DFT results

Crystal & Symmetry & Method & Formation energy [eV per atom] \\
\hline
Ti4Mn2C5As & P63/mmc & PBEsol & -0.66 \\